Sc3Ni2CuZn3 (space group P-62m, No. 189) / DFT-r2SCAN / ΔE_hull: 15 meV/atom / atomisation energy per atom: 3.72 eV per atom / electronic density of states at the Fermi level N(E_F): 0.73 per eV per atom / band-structure Sommerfeld coefficient γ_band: 15.48 mJ/(mol K²) / calculated density: 6.09 g/cm³
VMn2Ru (space group F-43m, No. 216) / DFT-r2SCAN / ΔE_hull: 58 meV/atom / atomisation energy per atom: 4.53 eV per atom / electronic density of states at the Fermi level N(E_F): 0.87 per eV per atom / band-structure Sommerfeld coefficient γ_band: 8.20 mJ/(mol K²) / calculated density: 7.96 g/cm³
Ba3LaAu4 (space group Pm) / DFT-r2SCAN / ΔE_hull: 30 meV/atom / atomisation energy per atom: 3.75 eV per atom / electronic density of states at the Fermi level N(E_F): 0.72 per eV per atom / band-structure Sommerfeld coefficient γ_band: 13.60 mJ/(mol K²) / calculated density: 8.76 g/cm³ / DFT+SOC formation energy: -0.788 eV per atom
SrPdBi (space group P-6m2, No. 187) / r2SCAN+rVV10 / ΔE_hull: 24 meV/atom / atomisation energy per atom: 3.79 eV per atom / electronic density of states at the Fermi level N(E_F): 0.45 per eV per atom / band-structure Sommerfeld coefficient γ_band: 3.15 mJ/(mol K²) / calculated density: 8.15 g/cm³ / DFT+SOC formation energy: -0.798 eV per atom
CaLa5Zn4 (space group P4/mmm, No. 123) / DFT-r2SCAN / ΔE_hull: 18 meV/atom / atomisation energy per atom: 3.02 eV per atom / electronic density of states at the Fermi level N(E_F): 0.89 per eV per atom / band-structure Sommerfeld coefficient γ_band: 20.9 mJ/(mol K²) / calculated density: 5.63 g/cm³
Sc2RuSi2 (space group P4/mbm, No. 127) / DFT-r2SCAN / ΔE_hull: 31 meV/atom / atomisation energy per atom: 5.64 eV per atom / electronic density of states at the Fermi level N(E_F): 0.46 per eV per atom / band-structure Sommerfeld coefficient γ_band: 5.40 mJ/(mol K²) / calculated density: 4.98 g/cm³
Ti5In2Bi (space group I4/mmm, No. 139), (100) surface plane, 6.3 Å thick / PBEsol+DMFT / electronic specific heat coefficient: 35.888 mJ/(mol K²)
Ag2ZnSiS4 (space group P1) / r2SCAN, harmonic, at constant volume / harmonic heat capacity C_V at 298 K (r2SCAN): 176.8 J/(mol K)
La2VIr4Si3 (space group P-4m2) / DFT-r2SCAN / ΔE_hull: 12 meV/atom / atomisation energy per atom: 6.53 eV per atom / electronic density of states at the Fermi level N(E_F): 0.44 per eV per atom / band-structure Sommerfeld coefficient γ_band: 10.3 mJ/(mol K²) / calculated density: 11.06 g/cm³ / DFT+SOC formation energy: -1.016 eV per atom
Pt4Ni3Sn (space group I4/mmm, No. 139) / PBEsol+DMFT / electronic specific heat coefficient: 65.200 mJ/(mol K²)
La4NiCo3O12 (space group P-1, No. 2) / r2SCAN+U / constant-volume heat capacity at 50 K: 62 J/(mol K) / constant-volume heat capacity at 100 K: 170 J/(mol K) / constant-volume heat capacity at 200 K: 328 J/(mol K) / constant-volume heat capacity at 298 K: 402 J/(mol K) / constant-volume heat capacity at 600 K: 470 J/(mol K) / constant-volume heat capacity at 1000 K: 488 J/(mol K)
magnesium monosulfide (MgS) (space group P6_3mc, No. 186) / DFT-r2SCAN / constant-volume heat capacity at 50 K: 8.2 J/(mol K) / constant-volume heat capacity at 100 K: 21.2 J/(mol K) / constant-volume heat capacity at 200 K: 37.6 J/(mol K) / constant-volume heat capacity at 298 K: 43.6 J/(mol K) / constant-volume heat capacity at 600 K: 48.2 J/(mol K) / constant-volume heat capacity at 1000 K: 49.2 J/(mol K) [experiment: MgS (Fm-3m): heat capacity = 45.6 J/(mol K) (298 K)]
Ba4AgAu3 (space group Pm, No. 6) / DFT-r2SCAN / ΔE_hull: 0.0 meV/atom / atomisation energy per atom: 3.32 eV per atom / electronic density of states at the Fermi level N(E_F): 0.64 per eV per atom / band-structure Sommerfeld coefficient γ_band: 12.08 mJ/(mol K²) / calculated density: 7.60 g/cm³ / DFT+SOC formation energy: -0.655 eV per atom
Ga2Te (space group C2/m, No. 12) / PET-MAD, harmonic, on a structure that the potential relaxed and DFT didn't / upper edge divided by lower edge of the lowest-frequency gap in the phonon spectrum computed with a machine-learning force field (1 without a gap): 1.03 / MLIP zero-point energy E_ZPE: 24.9 meV/atom / MLIP vibrational entropy S_vib at 298 K: 122.4 J/(mol K)
YPo (space group Fm-3m) / r2SCAN+rVV10 / atomisation energy per atom: 4.53 eV per atom / electronic density of states at the Fermi level N(E_F): 0.67 per eV per atom / band-structure Sommerfeld coefficient γ_band: 3.16 mJ/(mol K²) / calculated density: 7.90 g/cm³ / DFT+SOC formation energy: -1.020 eV per atom
Sr5Ga5Si (space group P-6m2, No. 187) / DFT-r2SCAN / ΔE_hull: 76 meV/atom / atomisation energy per atom: 3.00 eV per atom / electronic density of states at the Fermi level N(E_F): 0.34 per eV per atom / band-structure Sommerfeld coefficient γ_band: 8.9 mJ/(mol K²) / calculated density: 4.63 g/cm³
melt-quenched amorphous Si68N32 (mass density 2.447 g cm⁻³) / r2SCAN+rVV10 (remark: a learned potential made the glass) / vibrational entropy (300 K): 1.80 k_B per atom / zero-point energy (ZPE): 83.8 meV/atom
ScRuGe (space group P-62m, No. 189) / DFT-r2SCAN / ΔE_hull: 0.0 meV/atom / atomisation energy per atom: 5.58 eV per atom / electronic density of states at the Fermi level N(E_F): 0.28 per eV per atom / band-structure Sommerfeld coefficient γ_band: 1.95 mJ/(mol K²) / calculated density: 7.51 g/cm³
SrNiIn5 (space group P4/mmm, No. 123) / DFT-r2SCAN / ΔE_hull: 63 meV/atom / atomisation energy per atom: 2.94 eV per atom / electronic density of states at the Fermi level N(E_F): 0.40 per eV per atom / band-structure Sommerfeld coefficient γ_band: 6.58 mJ/(mol K²) / calculated density: 7.14 g/cm³
Au(AsF6)2 (space group P-1, No. 2) / r2SCAN+rVV10 / constant-volume heat capacity at 50 K: 76 J/(mol K) / constant-volume heat capacity at 100 K: 141 J/(mol K) / constant-volume heat capacity at 200 K: 238 J/(mol K) / constant-volume heat capacity at 298 K: 291 J/(mol K) / constant-volume heat capacity at 600 K: 348 J/(mol K) / constant-volume heat capacity at 1000 K: 364 J/(mol K)
W2IrRh (space group P4/mmm, No. 123) / PET-OMAD-S (machine-learned potential) / min. optical phonon freq. at Γ (imag. as negative): 111.3 cm⁻¹ / mean coefficient of linear thermal expansion at T = 300 K: 5.503 10⁻⁶/K / linear thermal expansion coefficient perpendicular to the c axis at 300 K: 5.011 10⁻⁶/K / linear expansion coefficient α_∥c at 300 K: 6.488 10⁻⁶/K / Grüneisen parameter at 300 K: 1.828 / constant-pressure heat capacity (Cp) at 300 K: 96.48 J/(mol K)
AlB2-type MnB2 (space group P6/mmm) / DFT-r2SCAN / heat capacity per unit mass at 300 K: 0.640 J/g·K / electronic contribution to the heat capacity: 0.3 J/(mol K)
Cu2OSe (space group I-42d, No. 122) / PBEsol+DMFT / electronic specific heat coefficient: 3.520 mJ/(mol K²)
Sr2IrCuGa4 (space group Amm2, No. 38) / DFT-r2SCAN / ΔE_hull: 42 meV/atom / atomisation energy per atom: 3.75 eV per atom / electronic density of states at the Fermi level N(E_F): 0.45 per eV per atom / band-structure Sommerfeld coefficient γ_band: 8.56 mJ/(mol K²) / calculated density: 7.00 g/cm³ / DFT+SOC formation energy: -0.502 eV per atom
FeCo4Mn (space group P6/mmm), -1.2% uniaxial strain along [0001] / PBEsol+DMFT / electronic specific heat coefficient: 64.92 mJ/(mol K²)
PtS (space group P42/m) / DFT-r2SCAN / phonon entropy S_ph(50 K): 5.6 J/(mol K) / phonon entropy S_ph(100 K): 17.4 J/(mol K) / phonon entropy S_ph(200 K): 38.6 J/(mol K) / phonon entropy S_ph(298 K): 55.0 J/(mol K) / phonon entropy S_ph(600 K): 87.2 J/(mol K) / phonon entropy S_ph(1000 K): 112.2 J/(mol K) [experiment: PtS (P42/mmc): standard entropy = 55.06 J/(mol K) (298 K)]
LaCrGe3 (space group P6_3/mmc, No. 194) / DFT-r2SCAN / constant-volume heat capacity at 50 K: 38.5 J/(mol K) / constant-volume heat capacity at 100 K: 83.5 J/(mol K) / constant-volume heat capacity at 200 K: 111.5 J/(mol K) / constant-volume heat capacity at 298 K: 118.5 J/(mol K) / constant-volume heat capacity at 600 K: 123.0 J/(mol K) / constant-volume heat capacity at 1000 K: 124.0 J/(mol K)
Y2Cr2C3 (space group C2/m, No. 12) / DFT-r2SCAN / constant-volume heat capacity at 50 K: 18.2 J/(mol K) / constant-volume heat capacity at 100 K: 56.7 J/(mol K) / constant-volume heat capacity at 200 K: 108.5 J/(mol K) / constant-volume heat capacity at 298 K: 135.8 J/(mol K) / constant-volume heat capacity at 600 K: 163.1 J/(mol K) / constant-volume heat capacity at 1000 K: 170.1 J/(mol K)
Tl2Ni2US4 (space group C2/m) / DFT-r2SCAN / ΔE_hull: 29 meV/atom / atomisation energy per atom: 4.31 eV per atom / electronic density of states at the Fermi level N(E_F): 0.45 per eV per atom / band-structure Sommerfeld coefficient γ_band: 9.54 mJ/(mol K²) / calculated density: 7.45 g/cm³ / DFT+SOC formation energy: -0.864 eV per atom
Lu4CoB13 (space group P4/mnc) / DFT-r2SCAN / ΔE_hull: 100 meV/atom / atomisation energy per atom: 6.25 eV per atom / electronic density of states at the Fermi level N(E_F): 0.23 per eV per atom / band-structure Sommerfeld coefficient γ_band: 9.5 mJ/(mol K²) / calculated density: 8.59 g/cm³
CrFe2NiB4 (space group Pmma, No. 51), double counting: fixed, bands: r2scan, kelvin: 600 / r2SCAN+DMFT at 600 K with a fixed double counting / magnetic-ion character at the poorer band edge in DMFT, set to 0 if gapless or if a wide band determines the gap: 0.00 % / electronic heat capacity coefficient by DMFT: 68.8 mJ/(mol K²)
RhPb2 (space group Fm-3m, No. 225) / PBEsol+DMFT / electronic specific heat coefficient: 3.807 mJ/(mol K²)